Computed values

HfSn₃O₈ [P4̄m2] | PBE | unit cell volume 141.2 Å³ | number of atoms in the cell 12 | volume per atom 11.77 Å³
Sc₂InN₃ [I4/mmm] | PBE | unit cell volume 144.9 Å³ | number of formula units Z 2
Sc4Mg3Ag3 [P4/mmm] | r2SCAN | unit cell volume (10 atoms) 212.0 Å³ | volume per atom 21.20 Å³
MoTe4Br [P-1] | MACE-MPA-0+D3(BJ) (machine-learned potential) (remark: doubtful: it relaxed to a cell whose proportions differ from the given one's by over 8%) | unit cell volume (12 atoms) 344.0 Å³ | volume per atom 28.67 Å³
AgCa₂YS₄ [Cmmm] | r2SCAN | unit cell volume 358.4 Å³ | number of formula units Z 2
CaCuP [P6₃/mmc] | r2SCAN | unit cell volume (6 atoms) 109.9 Å³ | volume per atom 18.32 Å³
BiSeS₅ [P1] | r²SCAN+rVV10 | unit cell volume (14 atoms) 398.3 Å³
BiSbSeTe₂ [Pm] | PBE | unit cell volume 338.4 Å³ | number of formula units Z 2